First-principles data

BaFeP [P4/nmm] by PBEsol+DMFT → electronic heat capacity coefficient γ 6.732 mJ/(mol K²)
orthorhombic Sr2Pd2Ga [No. 71] by r²SCAN → energy above hull 20 meV/atom, cohesive energy 3.62 eV/atom, states at Fermi level 0.42 per eV per atom, unenhanced Sommerfeld coefficient 5.00 mJ/(mol K²), density 6.26 g/cm³